* barium manganese titanium oxide (Ba4MnTiO8) (space group Cmmm, No. 65): r²SCAN+U largest atomic moment 2.64 μB, magnetisation 0.00 T, lead of parallel spins over the best other order -6 meV per magnetic atom
* Li47TcO23N (space group Pm, No. 6): PBE0 (remark: the magnetic order is undecided) largest atomic moment 2.48 μB, magnetisation 0.10 T
* gadolinium niobium oxide (GdNb3O6) (space group P6322, No. 182): DFT-r2SCAN (remark: the magnetic order is undecided) largest atomic moment 6.86 μB, magnetisation 0.63 T, lead of parallel spins over the best other order 0.0 meV per magnetic atom
* silver magnesium fluoride (Ag3MgF6) (space group P21/c, No. 14): DFT-HSE06 (remark: the magnetic order is undecided) largest atomic moment 0.63 μB, magnetisation 0.08 T, lead of parallel spins over the best other order -1 meV per magnetic atom
* lanthanum cobalt phosphide (LaCo5P3) (space group Cmcm, No. 63): DFT-r2SCAN largest atomic moment 0.92 μB, magnetisation 0.32 T, size of the spin polarisation at Fermi level 32 %, lead of parallel spins over the best other order 6 meV per magnetic atom
* tungsten nickel antimonide (WNi8Sb) (space group R-3m, No. 166): DFT-r2SCAN largest atomic moment 1.02 μB, magnetisation 0.00 T, size of the spin polarisation at Fermi level 0.00 %, lead of parallel spins over the best other order -14 meV per magnetic atom
* chromium nitride (Cr3N2) (space group I4/mmm, No. 139): DFT-r2SCAN largest atomic moment 2.37 μB, magnetisation 0.48 T, size of the spin polarisation at Fermi level 26 %
* Co12Pt17 (space group I-43m): DFT-r2SCAN largest atomic moment 2.23 μB, magnetisation 0.93 T, size of the spin polarisation at Fermi level 55 %, lead of parallel spins over the best other order 50 meV per magnetic atom
* palladium indium vanadium oxide (PdIn7V8O32) (space group P-1, No. 2): DFT-HSE06 (remark: the magnetic order is undecided) largest atomic moment 0.58 μB, magnetisation 0.02 T
* NH4CrCl3 (space group Pnma, No. 62): r²SCAN+rVV10 largest atomic moment 3.52 μB, magnetisation 0.39 T, lead of parallel spins over the best other order 69 meV per magnetic atom
* Ru2Si2O9 (space group P1, No. 1): r²SCAN+rVV10 largest atomic moment 1.21 μB, magnetisation 0.00 T
* barium lanthanum oxide (BaLa2O2) (space group P-3m1, No. 164): DFT-r2SCAN largest atomic moment 0.21 μB, magnetisation 0.00 T, size of the spin polarisation at Fermi level 0.00 %, lead of parallel spins over the best other order -20 meV per magnetic atom
* Cu3MgFe2O8 (space group R-3m): r²SCAN+U largest atomic moment 3.71 μB, magnetisation 0.41 T, size of the spin polarisation at Fermi level 100 %, lead of parallel spins over the best other order -180 meV per magnetic atom
* Sc4S (space group R-3m): r²SCAN+rVV10 largest atomic moment 0.54 μB, magnetisation 0.00 T, size of the spin polarisation at Fermi level 0.00 %, lead of parallel spins over the best other order -4 meV per magnetic atom
* calcium gold antimonide (Ca5Au2Sb) (space group I4/mcm, No. 140): r²SCAN+rVV10 largest atomic moment 0.02 μB, magnetisation 0.02 T, size of the spin polarisation at Fermi level 17 %
* Ti2CrSn4 (space group P4/mmm): DFT-r2SCAN largest atomic moment 3.82 μB, magnetisation 0.36 T, size of the spin polarisation at Fermi level 1 %, lead of parallel spins over the best other order 42 meV per magnetic atom